Calculated properties

With r2SCAN shifted to the HSE06 gap, we obtain for orthorhombic Li₅BSe₄ in Pmmn, no. 59 a refractive index along the a axis at 589 nm of 2.18, a refractive index at 589 nm for light polarized along b of 2.26 and an index of refraction along c at a wavelength of 589 nm of 2.17.

Calculations on monoclinic NpO₅S in C2/c, no. 15 with r2SCAN shifted to the HSE06 gap yield a refractive index at 589 nm for light polarized along b of 1.66, an index of refraction for 589 nm light polarized perpendicular to the bc-plane of 1.67 and an index of refraction along c at a wavelength of 589 nm of 2.01.

Calculations on monoclinic SbS₂ in C2/m, no. 12 with r2SCAN+rVV10 shifted to the HSE06 gap yield a refractive index at 589 nm normal to the ab plane of 3.28, a refractive index along the a axis at 589 nm of 4.20 and a refractive index at 589 nm for light polarized along b of 4.54.

Calculations on C8H10N8O2 in P21/c with r2SCAN+rVV10 shifted to the HSE06 gap yield a refractive index at 589 nm in a direction 30° from the a axis of 1.51, a refractive index n for 589 nm light polarised at 31° to the c axis of 2.00 and a refractive index at 589 nm for light polarized along b of 2.15.

Calculations on triclinic IrAuF₆ in P-1, no. 2 with r2SCAN shifted to the HSE06 gap yield a refractive index n for 589 nm light polarised at 40° to the c axis of 1.29, a refractive index at 589 nm normal to the ac plane of 1.91 and a refractive index at 589 nm in a direction 37° from the a axis of 4.27.

Calculations on triclinic C₁₂H₂₄CdCl₆N₄O₂ in P-1, no. 2 with r2SCAN+rVV10 shifted to the HSE06 gap yield a n(589 nm) at 32° from the b axis of 1.65, a refractive index at 589 nm in a direction 44° from the a axis of 1.80 and a refractive index n for 589 nm light polarised at 24° to the c axis of 1.84.

With r2SCAN shifted to the HSE06 gap, we obtain for orthorhombic CuLuS₂ in Pnma, no. 62 a refractive index along the a axis at 589 nm of 2.67, a refractive index at 589 nm for light polarized along b of 2.83 and an index of refraction along c at a wavelength of 589 nm of 2.84.

Calculations on Cs2Hg2CrBr4 in I4/mmm with r2SCAN+rVV10 shifted to the HSE06 gap yield a refractive index perpendicular to the c axis at 589 nm of 2.11 and an index of refraction along c at a wavelength of 589 nm of 2.67.

With r2SCAN+rVV10 shifted to the HSE06 gap, we obtain for K2U2PuSe6 in C2/m a refractive index at 589 nm in a direction 3° from the a axis of 2.08, a RI at 589 nm (close to the ab-plane normal) of 2.33 and a refractive index at 589 nm for light polarized along b of 2.48.

With r2SCAN+U shifted to the HSE06 gap, we obtain for monoclinic UCeSr₂O₆ in P2₁/c, no. 14 a RI at 589 nm (close to the ab-plane normal) of 1.94, a refractive index at 589 nm for light polarized along b of 1.95 and a refractive index at 589 nm in a direction 4° from the a axis of 1.96.

With r2SCAN+rVV10 shifted to the HSE06 gap, we obtain for KCrP2Se7 in C2 a RI at 589 nm (close to the ab-plane normal) of 2.67, a refractive index at 589 nm for light polarized along b of 2.92 and a refractive index at 589 nm in a direction 4° from the a axis of 3.04.

Calculations on monoclinic (NH₄)₂Fe₃(P₂O₇)₂·2H₂O in P2₁/c, no. 14 with r2SCAN+U+rVV10 shifted to the HSE06 gap yield a refractive index at 589 nm for light polarized along b of 1.64, a refractive index n for 589 nm light polarised at 14° to the c axis of 1.65 and a refractive index at 589 nm in a direction 24° from the a axis of 1.65.

With r2SCAN+rVV10 shifted to the HSE06 gap, we obtain for monoclinic InCuNaCl₆ in C2, no. 5 a refractive index at 589 nm in a direction 42° from the a axis of 1.73, a refractive index n for 589 nm light polarised at 46° to the c axis of 1.85 and a refractive index at 589 nm for light polarized along b of 1.88.

Calculations on rhombohedral Sc₄Sr₃O₉ in R3, no. 146 with r2SCAN shifted to the HSE06 gap yield a refractive index perpendicular to the c axis at 589 nm of 1.97 and an index of refraction along c at a wavelength of 589 nm of 2.01.

With r2SCAN+rVV10 shifted to the HSE06 gap, we obtain for NH4LiPO3F in P21/c a refractive index n for 589 nm light polarised at 18° to the c axis of 1.51, a refractive index at 589 nm for light polarized along b of 1.54 and a refractive index at 589 nm in a direction 16° from the a axis of 1.54.

With r2SCAN+rVV10 shifted to the HSE06 gap, we obtain for triclinic Li₂C₂N₈·2H₂O in P-1, no. 2 a refractive index at 589 nm in a direction 21° from the a axis of 1.46, a refractive index n for 589 nm light polarised at 42° to the c axis of 1.80 and a n(589 nm) at 44° from the b axis of 1.87.

Calculations on (C4H8O2S2)(C4H6O4) in P-1 with r2SCAN+rVV10 shifted to the HSE06 gap yield a refractive index at 589 nm in a direction 46° from the a axis of 1.60, a n(589 nm) at 19° from the b axis of 1.69 and a RI at 589 nm (close to the ab-plane normal) of 1.76.

Calculations on rhombohedral CeLa₃Rb₄S₈ in R-3m, no. 166 with r2SCAN+rVV10 shifted to the HSE06 gap yield a refractive index perpendicular to the c axis at 589 nm of 2.05 and an index of refraction along c at a wavelength of 589 nm of 1.96.

Calculations on tetragonal CuRb₂BrF₆ in I4/mmm, no. 139 with r2SCAN shifted to the HSE06 gap yield a refractive index perpendicular to the c axis at 589 nm of 4.65 and an index of refraction along c at a wavelength of 589 nm of 1.80.

Calculations on PbLu2S4 in Pnma with r2SCAN shifted to the HSE06 gap yield a refractive index along the a axis at 589 nm of 2.83, a refractive index at 589 nm for light polarized along b of 2.84 and an index of refraction along c at a wavelength of 589 nm of 2.84.

Calculations on rhombohedral Sc₃PdNa₃O₈ in R-3m, no. 166 with r2SCAN shifted to the HSE06 gap yield a refractive index perpendicular to the c axis at 589 nm of 2.14 and an index of refraction along c at a wavelength of 589 nm of 1.91.

Calculations on triclinic SrBiO₅As in P-1, no. 2 with r2SCAN shifted to the HSE06 gap yield a refractive index at 589 nm in a direction 31° from the a axis of 1.93, a RI at 589 nm (close to the ab-plane normal) of 1.94 and a n(589 nm) at 40° from the b axis of 1.98.

Calculations on monoclinic Be₂CeBa₂As₄ in C2/m, no. 12 with r2SCAN+rVV10 shifted to the HSE06 gap yield a refractive index n for 589 nm light polarised at 6° to the c axis of 3.15, a refractive index at 589 nm for light polarized along b of 3.53 and an index of refraction at 589 nm approximately perpendicular to the bc-plane of 3.71.

With r2SCAN shifted to the HSE06 gap, we obtain for monoclinic Cs₃NpO₄(OH)₂·3H₂O in C2/c, no. 15 a refractive index at 589 nm in a direction 6° from the a axis of 1.62, a refractive index at 589 nm for light polarized along b of 1.72 and a RI at 589 nm (close to the ab-plane normal) of 1.76.